Mn2(CO3)3 in P1 was studied in r2SCAN+U, where its C$_{11}$ equals 70.0 GPa, its C$_{12}$ equals 37.5 GPa, its C$_{13}$ equals 25.0 GPa, its C$_{22}$ equals 50.9 GPa, its C$_{23}$ equals 21.9 GPa and its C$_{33}$ equals 54.1 GPa.
Within r²SCAN, Rb$_2$LiLaB$_2$O$_6$ in P2$_1$/c is found to have a C$_{44}$ of 17.3 GPa, a C$_{55}$ of 26.0 GPa, a C$_{66}$ of 25.3 GPa, a C$_{15}$ of 1.2 GPa, a C$_{25}$ of -3.5 GPa and a C$_{35}$ of 2.3 GPa.
BiTa$_3$P$_6$O$_{24}$ in R3 was studied in r²SCAN, where its C$_{15}$ equals -1.3 GPa.
Within r2SCAN+rVV10 and r2SCAN, MoO$_2$Cl$_2$·H$_2$O in Pmn2$_1$ is found to have a C$_{44}$ of 9.9 GPa, a C$_{55}$ of 13.9 GPa and a C$_{66}$ of 16.3 GPa.
Within r²SCAN, Sc5Al2As in I4/mcm is found to have a C$_{11}$ of 148 GPa, a C$_{12}$ of 22.6 GPa, a C$_{13}$ of 56.8 GPa, a C$_{33}$ of 98.2 GPa, a C$_{44}$ of 61.8 GPa and a C$_{66}$ of 46.3 GPa.
Within r²SCAN, Hf2ZrTiN4 in P2/m is found to have a C$_{11}$ of 477 GPa, a C$_{12}$ of 145 GPa, a C$_{13}$ of 179 GPa, a C$_{22}$ of 485 GPa, a C$_{23}$ of 179 GPa and a C$_{33}$ of 456 GPa.
C$_6$H$_{26}$As$_2$Mn$_3$N$_8$S$_6$ in P$\bar{1}$ was studied in r2SCAN+rVV10, where its C$_{45}$ equals -1.0 GPa, its C$_{46}$ equals -2.4 GPa and its C$_{56}$ equals -3.6 GPa.
Pb$_2$EuI$_6$ (lead europium iodide) in R$\bar{3}$m was studied in r2SCAN+rVV10, where its C$_{11}$ equals 27.1 GPa, its C$_{12}$ equals 9.2 GPa, its C$_{13}$ equals 8.9 GPa, its C$_{33}$ equals 18.5 GPa, its C$_{44}$ equals 6.1 GPa and its C$_{14}$ equals -2.2 GPa.
Within r²SCAN, the Mg-Ru-Ga compound Mg$_3$RuGa$_2$ in Immm is found to have a C$_{11}$ of 127 GPa, a C$_{12}$ of 48.3 GPa, a C$_{13}$ of 76.9 GPa, a C$_{22}$ of 148 GPa, a C$_{23}$ of 24.5 GPa and a C$_{33}$ of 126 GPa.
Within r²SCAN, quartz-type aluminum arsenate is found to have a C$_{11}$ of 57.2 GPa, a C$_{12}$ of 17.2 GPa, a C$_{13}$ of 18.4 GPa, a C$_{33}$ of 91.2 GPa, a C$_{44}$ of 35.7 GPa and a C$_{14}$ of 5.5 GPa.
SrCrIrO6 in P312 was studied in r2SCAN+U and HSE06, where its C$_{11}$ equals 217 GPa, its C$_{12}$ equals 112 GPa, its C$_{13}$ equals 62.6 GPa, its C$_{33}$ equals 110 GPa, its C$_{44}$ equals 40.0 GPa and its C$_{15}$ equals -18.5 GPa.
Within r²SCAN, Ba$_3$Zn$_5$In$_2$O$_{11}$ (barium zinc indium oxide) in F$\bar{4}$3m is found to have a C$_{11}$ of 157 GPa, a C$_{12}$ of 90.4 GPa and a C$_{44}$ of 59.4 GPa.
Within r²SCAN, NiRu$_3$P$_2$ (nickel ruthenium phosphide) in Pmc2$_1$ (remark: elastically unstable) is found to have a C$_{11}$ of 358 GPa, a C$_{12}$ of 209 GPa, a C$_{13}$ of 195 GPa, a C$_{22}$ of 404 GPa, a C$_{23}$ of 233 GPa and a C$_{33}$ of 195 GPa.
Within r2SCAN+rVV10, Rb$_2$AgCl$_3$ (rubidium silver chloride) in Pnma is found to have a C$_{44}$ of 9.8 GPa, a C$_{55}$ of 9.2 GPa and a C$_{66}$ of 12.8 GPa.
Within r2SCAN+U, ScCrV$_2$O$_6$ (scandium chromium vanadium oxide) in P1 is found to have a C$_{11}$ of 343 GPa, a C$_{12}$ of 166 GPa, a C$_{13}$ of 149 GPa, a C$_{22}$ of 331 GPa, a C$_{23}$ of 151 GPa and a C$_{33}$ of 312 GPa.
Bi$_4$InS$_7$ (bismuth indium sulfide) in Cm was studied in r2SCAN+rVV10, where its C$_{46}$ equals -2.4 GPa.
Within r²SCAN, ZnY$_6$Si$_2$S$_{14}$ in P3 is found to have a C$_{15}$ of -1.5 GPa.
the Mg-In-Al compound Mg$_3$In$_4$Al in I4/mmm was studied in r²SCAN, where its C$_{11}$ equals 66.1 GPa, its C$_{12}$ equals 43.1 GPa, its C$_{13}$ equals 34.9 GPa, its C$_{33}$ equals 80.8 GPa, its C$_{44}$ equals 13.4 GPa and its C$_{66}$ equals 16.8 GPa.
Within r²SCAN, Pd$_2$CuSi$_4$ (palladium copper silicide) in R$\bar{3}$m is found to have a C$_{11}$ of 171 GPa, a C$_{12}$ of 128 GPa, a C$_{13}$ of 115 GPa, a C$_{33}$ of 226 GPa, a C$_{44}$ of 59.2 GPa and a C$_{14}$ of 8.6 GPa.
Within r²SCAN, the Mg-Pd-Pt-Ga compound Mg$_3$Pd$_2$PtGa$_3$ in P$\bar{6}$2m is found to have a C$_{11}$ of 135 GPa, a C$_{12}$ of 88.8 GPa, a C$_{13}$ of 98.0 GPa, a C$_{33}$ of 103 GPa and a C$_{44}$ of 49.0 GPa.
Ba5Co5O14 in C2 was studied in r2SCAN+U, where its C$_{44}$ equals 40.5 GPa, its C$_{55}$ equals 42.0 GPa, its C$_{66}$ equals 59.2 GPa, its C$_{15}$ equals 0.7 GPa, its C$_{25}$ equals -0.1 GPa and its C$_{35}$ equals -1.7 GPa.
Within r²SCAN, the Ba-Zn-Ga compound Ba$_2$Zn$_3$Ga in Fmmm is found to have a C$_{11}$ of 49.3 GPa, a C$_{12}$ of 29.6 GPa, a C$_{13}$ of 21.8 GPa, a C$_{22}$ of 32.3 GPa, a C$_{23}$ of 33.2 GPa and a C$_{33}$ of 50.7 GPa.
the In-Ga compound In$_5$Ga$_7$ in P1 was studied in r²SCAN, where its C$_{24}$ equals -1.2 GPa, its C$_{25}$ equals 1.9 GPa, its C$_{26}$ equals -10.5 GPa and its C$_{35}$ equals -2.2 GPa.
SrMg11Zn in C2/m was studied in r²SCAN, where its C$_{44}$ equals 36.5 GPa, its C$_{55}$ equals 23.1 GPa, its C$_{66}$ equals 22.4 GPa, its C$_{15}$ equals 0.0 GPa, its C$_{25}$ equals -3.9 GPa and its C$_{35}$ equals 1.0 GPa.